compound & symmetry & measured & functional & remark & ΔH$_{f}$ [eV per atom] \\
\hline
Ba$_{3}$Ru$_{2}$O$_{9}$ & R$\bar{3}$c, rhombohedral & - & r2SCAN & - & -2.04 \\
Sr$_{2}$CaSn$_{3}$O$_{9}$ & Pm, monoclinic & - & r2SCAN+D3(BJ) & doubtful: it includes the strain energy of another functional's geometry & -2.55 \\
LaMgB & Cmcm & - & r2SCAN & - & -0.29 \\
NiZrWN$_{4}$ & Pnma, orthorhombic & - & r2SCAN & - & -0.75 \\
Sc$_{4}$CoCu$_{3}$ & P4/mmm, tetragonal & - & LDA & - & -0.31 \\
Li$_{2}$Tl$_{2}$GeTe$_{4}$ & C222, orthorhombic & - & r2SCAN+rVV10 & - & -0.49 \\
C$_{3}$H$_{9}$Br$_{2}$N & P2$_{1}$/c, monoclinic & - & r2SCAN+rVV10 & - & -0.27 \\
SnSTe & I2$_{1}$2$_{1}$2$_{1}$, orthorhombic & - & r2SCAN & - & -0.27 \\
TaNiP & Pnma, orthorhombic & - & MACE-MPA-0 (machine-learned potential) & - & -0.76 \\
B$_{7}$N$_{6}$P & R3m, rhombohedral & - & r2SCAN & - & -0.92 \\
Ru2W3C2N3 & P-6m2 & - & HSE06 & doubtful & 0.24 \\
BiSeO & I4/mmm, tetragonal & - & BLYP & doubtful: it includes the strain energy of another functional's geometry & -0.67 \\
HfMoB$_{2}$ & Amm2, orthorhombic & - & r2SCAN & - & -0.77 \\
anti-Ruddlesden-Popper Ca$_{4}$Sb$_{2}$O & - & - & r2SCAN+rVV10 & - & -1.88 \\
TiNb$_{3}$V$_{7}$Mo & Cm, monoclinic & - & r2SCAN & - & -0.05 \\
SrCaLa$_{2}$In$_{4}$ & R$\bar{3}$m, rhombohedral & - & r2SCAN & - & -0.59 \\
TiPdCuIn & F$\bar{4}$3m, cubic & - & MACE-MPA-0 (machine-learned potential) & - & -0.35 \\
CrFeRh & I4mm, tetragonal & - & r2SCAN & - & -0.02 \\
3C-SiC & F-43m & formation enthalpy = -65.3 kJ/mol, or -0.338 eV/atom (β, cubic, 298 K) & HSE06 & - & -0.28 \\
LaZn$_{2}$In & Cmcm, orthorhombic & - & r2SCAN & - & -0.49 \\
ScSbTe$_{3}$ & R3m, rhombohedral & - & HSE06+D3 & - & -0.78 \\
Ba2LaAu6 & P6/mmm & - & r2SCAN & - & -0.80 \\
Mn$_{2}$GeAl & P4/mmm, tetragonal & - & HSE06 & doubtful: it includes the strain energy of another functional's geometry & 0.36 \\
Cs$_{2}$PbGe & C2, monoclinic & - & r2SCAN+rVV10 & - & -0.35 \\
C12H14O3 & P-1 & - & r2SCAN+rVV10 & - & -0.13 \\
La8Bi5As & I-4 & - & r2SCAN+rVV10 & - & -1.19 \\
InU$_{3}$O$_{10}$ & P$\bar{1}$, triclinic & - & r2SCAN+U & - & -3.03 \\
Sr$_{4}$Te$_{3}$S & Pm$\bar{3}$m, cubic & - & SCAN & - & -2.02 \\
Mg$_{5}$OSe$_{4}$ & Immm, orthorhombic & - & PBEsol & - & -1.38 \\
Mn$_{2}$CrGeS$_{6}$ & R3, rhombohedral & - & HSE06 & doubtful: it includes the strain energy of another functional's geometry & -0.64 \\
Zr$_{4}$C$_{3}$P & R$\bar{3}$m, rhombohedral & - & r2SCAN & - & -1.12 \\
Ti$_{3}$SeTe$_{5}$ & P3m1, trigonal & - & rev-vdW-DF2 & - & -0.79 \\